GGA-PBEsol gives CrVO4 (Cmmm) a unit cell volume of 113.9 Å³, a number of atoms in the cell of 12 and a volume per atom of 9.492 Å³.